Computed values

crystal	symmetry	method	result
PbAs2S4	Pnma	PET-OMat-S (machine-learned potential)	unit-cell volume (28 atoms) 667.5 Å³
dicopper tin trisulfide	Imm2	MACE-MPA-0 (machine-learned potential)	unit-cell volume (Z = 2) 244.4 Å³
AgNiZn2	P4/mmm	HSE03	unit-cell volume 55.72 Å³; number of formula units Z 1
Sc₄Pd₇Ge₆	Im3̄m	r2SCAN	unit-cell volume (34 atoms) 564.7 Å³
Sc3NbN4	P-3m1	r2SCAN	unit-cell volume (72 atoms) 794.9 Å³
AlGaSb₂O₈	Cm	HSE06	unit-cell volume 290.1 Å³; number of formula units Z 2
Ni2ZnGe2	P-3m1	r2SCAN	unit-cell volume 68.50 Å³; number of formula units Z 1
LiZr₄Se₅	R3m	r2SCAN	unit-cell volume (hexagonal axes, Z = 3) 601.2 Å³
MnFeNi₁₀	C2/m	MEAM (force field)	unit-cell volume 267.8 Å³; number of formula units Z 2; volume per atom 11.16 Å³
TiAuAl	F4̄3m	PET-OMAD-S (machine-learned potential)	unit-cell volume (Z = 4) 220.9 Å³; volume per atom 18.41 Å³
Na₂PtC₂	P3̄m1	PBE	unit-cell volume (Z = 1) 94.00 Å³
LuO₂	C2/m	PET-MAD-S 1.6+D3(BJ) (machine-learned potential)	unit-cell volume (12 atoms) 143.1 Å³
lithium zinc germanate	Pmn2₁	r2SCAN+rVV10	unit-cell volume (16 atoms) 169.2 Å³
AgInP₂Se₆	P3̄1c	PBE	unit-cell volume 566.2 Å³; number of atoms in the cell 20
RbKPdC₂	P3m1	PET-OMAD-S (machine-learned potential)	unit-cell volume 123.4 Å³; number of formula units Z 1
HfTi₃O₈	P4̄m2	r2SCAN+U	unit-cell volume 145.2 Å³; number of formula units Z 1; volume per atom 12.10 Å³
GaAl2SnSe6	C2/c	r2SCAN+rVV10	unit-cell volume 1090 Å³; number of atoms in the cell 40; volume per atom 27.26 Å³
YTeF	P63mc	PET-MAD-S 1.6 (machine-learned potential)	unit-cell volume (6 atoms) 145.6 Å³
C13H14N4O4	P-1	r2SCAN+rVV10	unit-cell volume (Z = 2) 632.1 Å³
face-centered cubic aluminum	-	revPBE+D3(BJ)	unit-cell volume (4 atoms) 60.25 Å³
WMoB₄	R3̄m	PET-OMAD-S (machine-learned potential)	unit-cell volume (hexagonal axes) 325.5 Å³; number of formula units Z 6
Cd₂GePbP₄	I4̄	PBEsol	unit-cell volume (16 atoms) 387.5 Å³
Cs2InGaSe4	C2/m	r2SCAN+rVV10	unit-cell volume (32 atoms) 1049 Å³
Ir₄PdAuZn₆	I4/mmm	HSE06	unit-cell volume (24 atoms) 336.1 Å³; volume per atom 14.01 Å³